* Cs$_3$Pb$_2$I$_3$Br$_4$ [Immm, no. 71]: r2SCAN+rVV10 energy above hull 54 meV/atom, cohesive energy 2.98 eV/atom, density 4.51 g/cm³, formation energy with spin-orbit coupling -1.363 eV/atom
* CaCuO$_2$ (calcium copper oxide) [C2/m, no. 12]: r2SCAN+U energy above hull 47 meV/atom, density 4.64 g/cm³
* LaPuO$_5$ (lanthanum plutonium oxide) [C2/c, no. 15]: r2SCAN energy above hull 52 meV/atom, cohesive energy 5.98 eV/atom, density 6.53 g/cm³, formation energy with spin-orbit coupling -3.007 eV/atom
* NaSrIrCl$_6$ (sodium strontium iridium chloride) [P$\bar{3}$1c, no. 163]: r2SCAN+rVV10 energy above hull 72 meV/atom, cohesive energy 3.79 eV/atom, density 3.76 g/cm³, formation energy with spin-orbit coupling -1.731 eV/atom